Simulation summary

When I-42d CdSnAs2(100) on F-43m CdS(100), fit 2 is calculated with r²SCAN+rVV10, the work of separation is 1.97 J m⁻² and the shortest cross-interface distance d_min is 2.48 angstrom.

We ran r²SCAN+rVV10 on Sn-site Ge (GeSn) in O3SnSr (No. 74) (1/6 substitution) (remark: doubtful: it includes the strain energy of another functional's geometry) and found that its ΔE_sub is 0.42 eV.

We ran r2SCAN meta-GGA on vacancy-mediated Sc diffusion on the Hf sublattice in monoclinic HfO2 (No. 14) (net charge -5) (remark: The guest and the vacancy have formal charges of one sign, so they may repel, and be kept together only by the definition) and found that its migration barrier along [0 0 1] is 2.37 eV, its highest saddle-point energy for solute jumps is 2.36 eV, its upper limit of the migration energy within the (1 0 0) plane is 2.86 eV and its upper-bound migration barrier for 3D percolation is 3.75 eV.

When As-site C (CAs) in CuAu-ordered AlAs2Ga (No. 115) (under the most favorable growth conditions for the defect) is calculated with r²SCAN with HSE06 band edges, the defect formation energy E^f for a mid-gap Fermi level is 1.25 eV.